Formula & Theory & Remark & Result \\
\hline
amorphous Ta39Hf31Ti21Zr9 oxide & r2SCAN with HSE06's shift & a learned potential made the glass & calculated Tauc gap 4.517 eV; refractive index at 633 nm 2.149 \\
Si$_{0.73}$Ba$_{0.17}$Al$_{0.1}$O$_x$N$_y$ glass (N/(N+O) = 0.63) & r2SCAN with HSE06's shift & a learned potential made the glass & calculated Tauc gap 4.582 eV; refractive index at 633 nm 1.856 \\
melt-quenched amorphous TaTiWZrO$_{x}$ (Ta:Ti:W:Zr = 47:21:16:16) & r2SCAN with HSE06's shift & a learned potential made the glass & calculated Tauc gap 4.138 eV; refractive index at 633 nm 2.165 \\
Al$_{0.81}$Ta$_{0.14}$Nb$_{0.05}$O$_{1.69}$ glass & r2SCAN with HSE06's shift & a learned potential made the glass & calculated Tauc gap 4.808 eV; refractive index at 633 nm 1.808 \\
Zn$_{0.51}$Ge$_{0.3}$W$_{0.19}$O$_{1.68}$ glass & r2SCAN with HSE06's shift & a learned potential made the glass & calculated Tauc gap 4.18 eV; refractive index at 633 nm 1.907 \\
Si$_{0.75}$Al$_{0.25}$O$_{1.875}$ glass & r2SCAN with HSE06's shift & a learned potential made the glass & calculated Tauc gap 6.782 eV; refractive index at 633 nm 1.490 \\
Hf$_{0.67}$Al$_{0.18}$La$_{0.15}$O$_{1.835}$ glass & r2SCAN with HSE06's shift & a learned potential made the glass & calculated Tauc gap 5.620 eV; refractive index at 633 nm 2.025 \\
Ge$_{48}$Se$_{40}$Si$_{12}$ glass & r2SCAN with HSE06's shift & a learned potential made the glass; this method failed a lab check: Tauc gap, between like materials & calculated Tauc gap 0.770 eV \\